First-principles data

Hf₃Te₂ (space group I4/mmm, tetragonal), two-dimensional (2D) nanosheet, 1 layer; vdW-DF3-opt2; D(E) averaged from about 0.2 eV below to about 0.2 eV above EF 0.596 states/eV per atom